Simulation summary

Zr$_2$Si (space group P6$_3$/mmc, hexagonal) was studied in DFT (PBEsol), where its unit cell volume (Z = 2) equals 110.5 Å³.

TiNiAgAl (space group F-43m) was studied in hybrid DFT (HSE06), where its cell volume V (16 atoms) equals 229.7 Å³ and its volume per atom equals 14.35 Å³.

NaBiTi$_2$O$_6$ (space group I4mm, tetragonal) was studied in DFT (r2SCAN), where its unit cell volume equals 252.6 Å³ and its number of formula units Z equals 2.

Within PET-MAD-S 1.6 (machine-learned potential), V (space group Fd$\bar{3}$m, cubic) is found to have a unit cell volume of 330.4 Å³ and a number of atoms in the cell of 24.

LiH$_2$(BH$_4$) (space group Fdd2, orthorhombic) was studied in hybrid DFT (HSE06), where its unit cell volume (Z = 8) equals 572.8 Å³ and its volume per atom equals 8.950 Å³.

Hf2RuN3 (space group I4/mmm) was studied in OFR2, where its unit cell volume equals 132.2 Å³ and its number of formula units Z equals 2.

NaLiAg$_2$I$_4$ (space group P2/m, monoclinic) was studied in DFT (r2SCAN), where its cell volume equals 235.7 Å³ and its number of formula units Z equals 1.

Mg$_2$TiGeSe$_6$ (space group R3, rhombohedral) was studied in DFT (PBE), where its unit cell volume (hexagonal axes, 30 atoms) equals 693.2 Å³ and its volume per atom equals 23.11 Å³.

V$_6$ReSi (space group Pm$\bar{3}$, cubic) was studied in DFT (r2SCAN), where its cell volume equals 106.0 Å³ and its number of formula units Z equals 1.

Within hybrid DFT (HSE06), Mg4Hg2Se4TeS (space group Cm) is found to have a volume of the conventional unit cell of 666.3 Å³ and a number of formula units Z of 2.

Within hybrid DFT (HSE06), Tl$_2$SeCl$_4$Br$_2$ (space group I4/mmm, tetragonal) is found to have a unit cell volume (18 atoms) of 536.9 Å³ and a volume per atom of 29.83 Å³.

Within DFT (r2SCAN), Sr$_8$Fe$_2$O$_7$N$_2$ (space group C2/m, monoclinic) is found to have a volume of the unit cell (38 atoms) of 612.6 Å³ and a volume per atom of 16.12 Å³.

Within DFT (PBEsol), La$_2$Rh$_2$Au (space group P2/m, monoclinic) is found to have a unit cell volume of 110.7 Å³ and a number of formula units Z of 1.

SrAg2GaIn (space group Imm2) was studied in PET-OMAD-S (machine-learned potential) (remark: doubtful: it relaxed to a cell whose proportions differ from the given one's by over 8%), where its volume of the conventional unit cell (Z = 2) equals 227.2 Å³ and its volume per atom equals 22.72 Å³.

Mg$_3$BeSTe$_3$ (space group R3m, rhombohedral) was studied in hybrid DFT (HSE06), where its unit cell volume (hexagonal axes, 24 atoms) equals 664.9 Å³.

Within PET-OMat-S (machine-learned potential), V$_2$ZnN (space group R$\bar{3}$m, rhombohedral) is found to have a unit cell volume (hexagonal axes, Z = 3) of 142.4 Å³.

Cd$_2$TeS (space group P4/mmm, tetragonal) was studied in DFT (PBE), where its conventional cell volume (4 atoms) equals 99.96 Å³ and its volume per atom equals 24.99 Å³.

Within DFT (r2SCAN), GaAl$_4$Sb$_5$ (space group R3m, rhombohedral) is found to have a conventional cell volume (hexagonal axes) of 879.0 Å³ and a number of formula units Z of 3.

Within DFT (r2SCAN), Sr$_2$NiFeO$_6$ (space group P4/mmm, tetragonal) is found to have a cell volume (Z = 1) of 110.1 Å³.

åkermanite (Ca$_2$MgSi$_2$O$_7$) was studied in BEEF-vdW, where its unit cell volume equals 318.0 Å³ and its number of formula units Z equals 2.

Within r2SCAN+rVV10, Cs$_2$Cu(SH)S (space group C2/m, monoclinic) is found to have a volume of the conventional unit cell (Z = 4) of 747.1 Å³.

SnGe (space group P21) was studied in AM05, where its unit cell volume equals 301.9 Å³ and its number of formula units Z equals 6.

Within DFT (PBEsol), rock-salt MnO (space group Fm-3m) (remark: not the ground state) is found to have a conventional cell volume (Z = 4) of 81.85 Å³.

Within DFT (r2SCAN), ZnMnO$_2$ (space group I$\bar{4}$2d, tetragonal) is found to have a unit cell volume of 197.4 Å³ and a number of formula units Z of 4.